r2SCAN meta-GGA predicts that 193Ir Mössbauer spectroscopy of La2Ir2Ge in No. 15 has an isomer shift (IS) at the Ir site relative to Ir metal of 1.31 mm/s.
r²SCAN+rVV10 predicts that the 193Ir Mössbauer spectrum of AuIr2Te4 in Fd-3m has an isomer shift (IS) at the Ir site relative to Ir metal of -0.34 mm/s.
r2SCAN meta-GGA gives 193Ir Mössbauer spectroscopy of W3NiIr4 in No. 139 an isomer shift (IS) at the Ir site relative to Ir metal of 0.77 mm/s.
r2SCAN meta-GGA gives 193Ir Mössbauer spectroscopy of FeIr2Al4 in No. 166 an isomer shift (IS) at the Ir site relative to Ir metal of 0.95 mm/s.
r2SCAN meta-GGA predicts that 193Ir Mössbauer spectroscopy of Sc4Rh2Ir in No. 166 has an isomer shift (IS) at the Ir site relative to Ir metal of 1.47 mm/s.
r2SCAN meta-GGA predicts that 193Ir Mössbauer spectroscopy of Sc2MgIr2 in No. 71 has an isomer shift (IS) at the Ir site relative to Ir metal of 1.75 mm/s.
r2SCAN meta-GGA gives 193Ir Mössbauer spectroscopy of Hf2TcIr in No. 225 an isomer shift (IS) at the Ir site relative to Ir metal of 1.20 mm/s and a ΔEQ(Ir) of 0.00 mm/s.
r2SCAN meta-GGA gives 193Ir Mössbauer spectroscopy of FeRuIrAl in No. 216 an isomer shift (IS) at the Ir site relative to Ir metal of -0.06 mm/s and a ΔEQ(Ir) of 0.00 mm/s.
r2SCAN meta-GGA gives 193Ir Mössbauer spectroscopy of Ca3Ir2In3 in No. 62 an isomer shift (IS) at the Ir site relative to Ir metal of 0.54 mm/s.
r2SCAN meta-GGA gives 193Ir Mössbauer spectroscopy of Sr6IrZn2 in No. 14 an isomer shift (IS) at the Ir site relative to Ir metal of 3.20 mm/s.
r2SCAN meta-GGA predicts that the 193Ir Mössbauer spectrum of Rh5Ir2Pt5 in C2/m has an isomer shift (IS) at the Ir site relative to Ir metal of -0.13 mm/s.
r2SCAN meta-GGA gives 193Ir Mössbauer spectroscopy of YIrCuGe2 in No. 119 an isomer shift (IS) at the Ir site relative to Ir metal of -0.27 mm/s.
r2SCAN meta-GGA predicts that 193Ir Mössbauer spectroscopy of Co5Ir4 in No. 139 has an isomer shift (IS) at the Ir site relative to Ir metal of 0.39 mm/s.
r2SCAN meta-GGA gives 193Ir Mössbauer spectroscopy of Nb3Ir2In3 in No. 189 an isomer shift (IS) at the Ir site relative to Ir metal of 1.14 mm/s.
r2SCAN meta-GGA predicts that the 193Ir Mössbauer spectrum of Sc2IrCu in P4/mmm has an isomer shift (IS) at the Ir site relative to Ir metal of 1.84 mm/s.
r2SCAN meta-GGA gives 193Ir Mössbauer spectroscopy of Ru5Ir in No. 189 an isomer shift (IS) at the Ir site relative to Ir metal of 1.10 mm/s.
r2SCAN meta-GGA predicts that the 193Ir Mössbauer spectrum of La2Ir2Al in Immm has an isomer shift (IS) at the Ir site relative to Ir metal of 1.48 mm/s.
r2SCAN meta-GGA gives 193Ir Mössbauer spectroscopy of Ba3ScIrO6 in No. 167 an isomer shift (IS) at the Ir site relative to Ir metal of -1.62 mm/s.
r2SCAN meta-GGA gives 193Ir Mössbauer spectroscopy of SrY2Ir2 in No. 139 an isomer shift (IS) at the Ir site relative to Ir metal of 2.40 mm/s.
r2SCAN meta-GGA predicts that 193Ir Mössbauer spectroscopy of Cs2NaIrF6 in No. 225 has an isomer shift (IS) at the Ir site relative to Ir metal of -3.11 mm/s and a ΔEQ(Ir) of 0.00 mm/s.
r2SCAN meta-GGA predicts that 193Ir Mössbauer spectroscopy of CrIr2Al8 in No. 71 has an isomer shift (IS) at the Ir site relative to Ir metal of 0.47 mm/s.
r2SCAN meta-GGA gives 193Ir Mössbauer spectroscopy of Zr2Rh5Ir in No. 55 an isomer shift (IS) at the Ir site relative to Ir metal of 1.01 mm/s.
r2SCAN meta-GGA gives 193Ir Mössbauer spectroscopy of ordered ScIr2Ga0.5Al0.5 in No. 123 an isomer shift (IS) at the Ir site relative to Ir metal of -0.29 mm/s.
r2SCAN meta-GGA gives 193Ir Mössbauer spectroscopy of Zr2IrZn in No. 11 an isomer shift (IS) at the Ir site relative to Ir metal of 2.14 mm/s.
r2SCAN meta-GGA gives the 193Ir Mössbauer spectrum of VIrSi in P-6m2 an isomer shift (IS) at the Ir site relative to Ir metal of 0.57 mm/s.
r2SCAN meta-GGA predicts that 193Ir Mössbauer spectroscopy of IrAuZn2 in No. 65 has an isomer shift (IS) at the Ir site relative to Ir metal of -1.15 mm/s.
r2SCAN meta-GGA gives 193Ir Mössbauer spectroscopy of La4IrIn in No. 15 an isomer shift (IS) at the Ir site relative to Ir metal of 2.17 mm/s.
r2SCAN meta-GGA predicts that the 193Ir Mössbauer spectrum of RhIr in C2/m has an isomer shift (IS) at the Ir site relative to Ir metal of 0.39 mm/s.
r2SCAN meta-GGA gives 193Ir Mössbauer spectroscopy of TaCo4Ir in No. 216 an isomer shift (IS) at the Ir site relative to Ir metal of 0.20 mm/s and a ΔEQ(Ir) of 0.00 mm/s.
r2SCAN meta-GGA predicts that the 193Ir Mössbauer spectrum of FeIrO4 in P2/c has an isomer shift (IS) at the Ir site relative to Ir metal of -0.26 mm/s.
r2SCAN meta-GGA gives 193Ir Mössbauer spectroscopy of Mg3IrCu2In3 in No. 189 an isomer shift (IS) at the Ir site relative to Ir metal of -0.19 mm/s.
r2SCAN meta-GGA predicts that the 193Ir Mössbauer spectrum of Sr2Ir2In3 in C2/m has an isomer shift (IS) at the Ir site relative to Ir metal of 0.02 mm/s.